DFT results

La6Sb2TeS3 [C2/m, monoclinic] was studied in r²SCAN+rVV10, where its orbital-resolved DOS at E_F for S 3p (eV⁻¹ per S atom) equals 0.044.
The (110) surface of Cu4AgZn5 [P4/mmm, tetragonal] was studied in r2SCAN, where its WF equals 4.7 eV.
Within r²SCAN+rVV10, ZnBe2Te3 [P6_3/mmc, hexagonal] is found to have a calculated E_gap of 2.1 eV.
Y3Sc2Ge3 [P6_3/mcm, hexagonal] was studied in r2SCAN, where its modulus of rigidity equals 61 GPa and its Young's modulus E equals 146 GPa.
TaNbGe [Fmmm] (-2% uniaxial strain along [001]) was studied in HSE06, where its atomic volume equals 17 A^3/atom.
Within r²SCAN with spin–orbit coupling, MnPdAsO6 [C2/c, monoclinic] is found to have a Mn orbital moment for magnetization along [1 0 −0.62] of -0.016 Bohr magnetons, a Pd orbital moment for magnetization along [1 0 −0.62] of 0.005 Bohr magnetons, a m_orb(Mn) for M ∥ b of -0.015 Bohr magnetons and a m_orb(Pd) for M ∥ b of 0.005 Bohr magnetons.
Y6GeTe5 [C2/m, monoclinic] was studied in r²SCAN+rVV10, where its real part of the dielectric function at 633 nm equals 4.4 and its ε_2 at 633 nm equals 3.9.
a film of cubic PbS(110) on monoclinic Al2Ge2O7(11-1) was studied in r²SCAN+rVV10, where its work of interfacial separation equals 0.453 J/m^2, its shortest nearest-neighbor distance across the interface equals 2.30 angstrom and its interface dipole equals -0.878 eV.
Within HSE06, the N_S defect in BaSnS3 [Pnma, orthorhombic] (4c site (0.47, 0.25, 0.1)) is found to have a (+/-) level relative to the valence band maximum of 0.90 eV and a (+/-) level's depth below the conduction band minimum of 0.78 eV.
MgCu2In [Fm-3m, cubic] was studied in r2SCAN, where its atomic volume equals 16 A^3/atom.
The (010) surface of lithium beryllium silicate [Pc, monoclinic] was studied in r²SCAN+rVV10, where its surface semi-local DFT electron affinity (EA) equals 0.17 eV and its surface ionisation energy I at the semilocal level equals 7.08 eV.
lithium hexafluoroniobate [R-3, rhombohedral] was studied in HSE06, where its calculated E_gap equals 7.4 eV.